Computed values

At the HSE06 hybrid DFT level, Sb at the Ge position (SbGe) in hexagonal La$_3$CuGeSe$_7$ (P6$_3$, no. 173) shows an E(+1/0) - E$_{VBM}$ of 1.29 eV, an E$_{CBM}$ - E(+1/0) of 0.86 eV, an E(0/-1) - E$_{VBM}$ of 1.48 eV and an E$_{CBM}$ - E(0/-1) of 0.66 eV.
At the r2SCAN meta-GGA level, CaAcRhZn (Amm2) shows a rhodium electric field gradient (V$_{zz}$) of 6.11 ×10²¹ V/m², a (V$_{xx}$ − V$_{yy}$)/V$_{zz}$ at the Rh site of 0.80, a zinc electric field gradient (V$_{zz}$) of -3.87 ×10²¹ V/m², a (V$_{xx}$ − V$_{yy}$)/V$_{zz}$ at the Zn site of 0.93, a Zn quadrupolar coupling constant C$_Q$ (absolute value) of 11.4 MHz and a maximum zinc nuclear quadrupole resonance (NQR) frequency of 3.05 MHz.
According to r2SCAN+rVV10 with HSE06 band edges, Br at the S position (BrS) in rhombohedral platinum disulfide (R-3m, no. 166) has an E(+1/0) - E$_{VBM}$ of 1.33 eV, an E$_{CBM}$ - E(+1/0) of 0.74 eV, an E(0/-1) - E$_{VBM}$ of 1.85 eV and an E$_{CBM}$ - E(0/-1) of 0.22 eV.
At the evGW0@r2SCAN level, half-Heusler TiPtGe (F-43m, no. 216) (-3% isotropic strain within the (110) plane) shows a calculated minimum direct band gap of 2.165 eV.